BiInSe₃ [R3m], at 3 gigapascals
functional: PET-OMat-S+D3(BJ) (machine-learned potential)
remark: without LO-TO splitting
ω_max(Γ): 200 cm⁻¹

Pt₇Al₃ [C2/m]
functional: MACE-MPA-0 (machine-learned potential)
remark: without LO-TO splitting
ω_max(Γ): 301 cm⁻¹

Ga₂Al₂NSb₃ [R3m]
functional: DFT (r2SCAN)
remark: without LO-TO splitting
ω_max(Γ): 709 cm⁻¹

CoAl₃ [P4/mmm]
functional: HISS
remark: without LO-TO splitting
ω_max(Γ): 357 cm⁻¹

Ag2AlSn [P4/mmm]
functional: DFT (PBEsol)
remark: without LO-TO splitting
ω_max(Γ): 206 cm⁻¹

CuSnBi [F4̄3m], at 4.5 gigapascals
functional: DFT (r2SCAN)
remark: without LO-TO splitting
ω_max(Γ): 124 cm⁻¹

Mg₂Pb₃ [R3̄m]
functional: HISS
remark: without LO-TO splitting
ω_max(Γ): 218 cm⁻¹

TiTa2C3 [Immm], on the lattice of HfTa2C3
functional: DFT (r2SCAN)
remark: without LO-TO splitting
ω_max(Γ): 621 cm⁻¹